First-principles data

## GeH$_3$In$_3$Sn$_2$Sr$_3$ in R3
GGA-PBEsol results
cell volume V (hexagonal axes, 36 atoms): 820.7 Å³

## lithium (Li) in Im$\bar{3}$m
SCAN results
unit cell volume (2 atoms): 41.87 Å³

## dysprosium iodide (DyI$_3$) in Cmcm
rev-vdW-DF2 results
unit cell volume (16 atoms): 570.9 Å³
volume per atom: 35.68 Å³

## Sr2BeCrN4 in I-4
r²SCAN results
conventional cell volume: 209.3 Å³
number of atoms in the cell: 16

## Na2CoSnSe4 in I-4
GGA-PBEsol results
unit-cell volume (Z = 2): 430.2 Å³
volume per atom: 26.88 Å³

## Ag$_4$Au$_5$Sb in P3m1
r²SCAN results
volume of the unit cell: 205.2 Å³
number of atoms in the cell: 10
volume per atom: 20.52 Å³

## Ge2N2O in Cmc21
PET-OMat-S (machine-learned potential) results
unit cell volume (Z = 4): 285.1 Å³
volume per atom: 14.26 Å³

## CoGa$_4$Pr$_2$Si$_2$ in I4/mmm
r²SCAN results
unit cell volume (Z = 2): 347.6 Å³

## Bi$_3$FO$_3$S in Cmc2$_1$
r2SCAN+rVV10 results
cell volume: 523.8 Å³
number of formula units Z: 4

## β-FeB in Pnma
PET-OMat (a learned potential that was trained on PBE), at its own relaxed structure and not DFT's results
cell volume V (8 atoms): 63.76 Å³

## cupric oxide (CuO) in P4$_2$/mmc
optB88-vdW results
unit-cell volume: 44.71 Å³
number of formula units Z: 2

## SnTiZn in P6$_3$/mmc
GGA-PBEsol results
cell volume V (Z = 2): 104.3 Å³